Simulation summary

Ba8Hf3Zr5O24 [R-3m]; r2SCAN; unit cell volume (hexagonal axes): 1771 Å³; number of atoms in the cell: 120